Calculated properties

DFT-r2SCAN run on tetragonal ScIrIn5 [P4/mmm] finished: unit cell volume = 153.4 Å³, number of atoms in the cell = 7, volume per atom = 21.92 Å³
r2SCAN+rVV10 run on rhombohedral Y8PTe4Se3 [R-3m] finished: volume of the unit cell (hexagonal axes) = 1256 Å³, number of formula units Z = 3
MACE-MPA-0 (machine-learned potential) run on rhombohedral Zn3Ga5 [R-3m] finished: volume of the conventional unit cell (hexagonal axes) = 424.1 Å³, number of formula units Z = 3
DFT-r2SCAN run on rhombohedral Ti6Ir2C5 [R-3m] finished: cell volume V (hexagonal axes, Z = 3) = 440.3 Å³, volume per atom = 11.29 Å³
DFT-r2SCAN run on InNb3O6 [P1] finished: unit-cell volume = 413.7 Å³, number of atoms in the cell = 30
DFT-r2SCAN run on orthorhombic Ni2Zn2H [Cmce] finished: conventional cell volume (20 atoms) = 199.4 Å³
DFT-PBEsol run on Mg2LaZn2 [I4/mmm] finished: cell volume V = 223.2 Å³, number of atoms in the cell = 10
PET-MAD-S 1.6 (machine-learned potential) run on Sr3MgN [Pm-3m] finished: unit cell volume = 151.9 Å³, number of atoms in the cell = 5
vdW-DF3-opt1 run on rhombohedral Cd3Hg2SSe4 [R3m] finished: conventional cell volume (hexagonal axes) = 844.7 Å³, number of formula units Z = 3
DFT-PBEsol run on beta′-AuZn finished: unit cell volume (2 atoms) = 30.64 Å³
DFT-r2SCAN run on ScFePt2 [I4/mmm] finished: unit-cell volume (8 atoms) = 124.2 Å³
DFT-r2SCAN run on scheelite-type PbMoO4 finished: volume of the unit cell (Z = 4) = 359.0 Å³
DFT-PBEsol run on BaThTe4 [C2/m] finished: unit cell volume (24 atoms) = 818.2 Å³, volume per atom = 34.09 Å³
DFT-r2SCAN run on tetragonal Y4P3Se [I4/mmm] finished: cell volume V (16 atoms) = 369.6 Å³
PET-OMat-S (machine-learned potential) run on Si4Ge3C [P-43m] finished: unit cell volume = 147.5 Å³, number of formula units Z = 1
DFT-PBEsol run on orthorhombic ordered In0.75Ga0.25Sb [Fmm2] finished: unit cell volume (32 atoms) = 1058 Å³